Calculated properties

## tetragonal Ni3As (I-4)
DFT-r2SCAN results
Drude plasma frequency: 2.44 eV
√⟨v_F²⟩: 2.37 ×10⁵ m/s
electrical resistivity times electron MFP: 20.4 ×10⁻¹⁶ Ω m²
minimum unscreened plasma frequency: 1.91 eV
Drude plasma energy (maximum over directions): 3.26 eV
resistivity–mean free path product along the best axis: 11.7 ×10⁻¹⁶ Ω m²

## monoclinic Ba4YBi2NbO12 (P2/m)
DFT-HSE06 results
calculated minimum vertical gap between the valence and conduction bands: 2.57 eV

## monoclinic La2CoSi (P21/m)
DFT-r2SCAN results
Drude plasma frequency: 1.59 eV
√⟨v_F²⟩: 1.78 ×10⁵ m/s
electrical resistivity times electron MFP: 38.4 ×10⁻¹⁶ Ω m²
minimum unscreened plasma frequency: 0.98 eV
Drude plasma energy (maximum over directions): 2.15 eV
resistivity–mean free path product along the best axis: 21.9 ×10⁻¹⁶ Ω m²

## marcasite LiO2, temperature: 300 K
DFT-r2SCAN results
phonon frequency below which 50% of the heat is carried: 120 cm^-1
phonon frequency below which 90% of the heat is carried: 273 cm^-1

## hexagonal BaThN2 (P63/mmc)
DFT-PBEsol results
magnetic moment per atom: 0.0 Bohr magnetons per atom

## orthorhombic CaMgGeO4 (Pnma)
GW (G0W0 from r2SCAN) results
calculated band-gap energy: 6.8 eV

## h-BN, (B(N)–Be(B)) defect complex
DFT-r2SCAN results
remark: B_N–Be_B(+1) may not be converged; B_N(+1) may not be converged
E_b (B(N)^{+} + Be(B)^{0} → (B(N)–Be(B))^{+}, energy cost of separating the pair): 3.11 eV

## huntite-type LaFe3(BO3)4
r2SCAN+U results
band-gap shift per unit pressure: 18.0 meV/GPa
calculated ∂E_g/∂(ln V): -2.97 eV
calculated volume deformation potential of the minimum direct band gap: -3.09 eV
logarithmic volume derivative of the magnetic moment: 0.04
hydrostatic bulk modulus: 165 GPa

## RaAgTeF (P4/nmm)
r2SCAN+rVV10 results
V_zz at the Ag nucleus: -0.55 ×10²¹ V/m²
(V_xx − V_yy)/V_zz at the Ag site: 0.00
V_zz at the Ra nucleus: 12.7 ×10²¹ V/m²
(V_xx − V_yy)/V_zz at the Ra site: 0.00
V_zz at the Te nucleus: 3.94 ×10²¹ V/m²
(V_xx − V_yy)/V_zz at the Te site: 0.00

## rhombohedral La2MgGeO6 (R-3), point defect Ge(Mg), optimal growth conditions for forming the defect
r2SCAN with HSE06 band edges results
charge-state +2 formation energy (E_F at the VB maximum): -5.43 eV
charge-state +1 formation energy (E_F at the VB maximum): -0.70 eV
charge-state 0 formation energy (E_F at the VB maximum): 3.22 eV
charge-state -1 formation energy (E_F at the VB maximum): 8.88 eV
charge-state -2 formation energy (E_F at the VB maximum): 14.31 eV

## monoclinic PdCuAg4 (C2/m)
DFT-r2SCAN results
reflectance at 450 nm: 52 %
reflectance at 550 nm: 62 %
reflectance at 633 nm: 67 %
reflectance at 650 nm: 68 %

## RuRhAlSi (F-43m)
DFT-r2SCAN results
average volume of ruthenium atoms by Bader partitioning: 18.1 Å3
average volume of rhodium atoms by Bader partitioning: 17.8 Å3
average volume of aluminum atoms by Bader partitioning: 4.4 Å3
average volume of silicon atoms by Bader partitioning: 10.6 Å3

## orthorhombic Y2Rh3Sn5 (Cmc21)
DFT-r2SCAN results
real permittivity ε′ at 633 nm: 6.4
ε″(633 nm): 20

## rhombohedral LaTlSe2 (R-3m)
DFT (LDA) results
cell volume per atom: 30 Å3/atom

## HgC10N2H8Br2 (Cmmm)
r2SCAN+rVV10 shifted to the HSE06 gap results
n(0): 1.92
high-frequency dielectric constant: 3.69
refractive index n (λ = 589 nm): 2.00
static electronic birefringence: 0.332
Δn(589 nm): 0.383
V-number: 15

## orthorhombic LaZnSi (Pmmm)
PET-MAD-S 1.6 (machine-learned potential) results
E_form: -0.7 eV/atom

## YFe2O4 (P-1)
r2SCAN+U results
modulus of rigidity (G): 57.1 GPa
Young's modulus: 153 GPa
Poisson's ratio (μ): 0.34
density ρ: 4.97 g/cc
hydrostatic bulk modulus: 157 GPa
universal anisotropy index A^U: 0.12

## tetragonal SrLaY2Ru (P4/mmm)
DFT-r2SCAN results
K_0: 43 GPa

## AgBi2F12 (P-1)
r2SCAN+rVV10 results
single-axis rms displacement u_rms (Ag, 298 K): 0.129 Å
single-axis rms displacement u_rms (Bi, 298 K): 0.126 Å
single-axis rms displacement u_rms (F, 298 K): 0.164 Å

## monoclinic Y(NO3)3 (P21/c)
r2SCAN+rVV10 results
modulus of rigidity (G): 15.3 GPa
Young's modulus: 38.8 GPa
Poisson's ratio (μ): 0.27
density ρ: 2.88 g/cc
hydrostatic bulk modulus: 25.3 GPa
universal anisotropy index A^U: 1.6

## rhombohedral Y8PtAs3Se4 (R-3m)
DFT-r2SCAN results
worst-axis resistivity scaling figure of merit ρ_0 × λ: 35.4 ×10⁻¹⁶ Ω m²
transport spin polarization: -7 %

## rhombohedral Cd3ZnBr8 (R-3m)
r2SCAN+rVV10 shifted to the HSE06 gap results
photon energy hν at the 1 per micron onset of direct absorption: 4.36 eV
calculated optical absorption onset relative to E_g: 0.26 eV
photon energy hν at the 10 per micron onset of direct absorption: 5.01 eV
direct absorption coefficient at 589 nm: 0.00 per μm
theoretical maximum power conversion efficiency of a 0.5 μm thick solar cell from direct absorption: 0.0 %

## monoclinic AgMg2Ga2NOF12 (Cm)
DFT-HSE06 results
calculated minimum vertical gap between the valence and conduction bands: 3.16 eV
calculated E_g (with SOC): 3.02 eV

## SmCuPb (P63/mmc)
DFT-r2SCAN results
wavelength of the reflectance dip: 450 nm
R at the reflectance dip: 37 %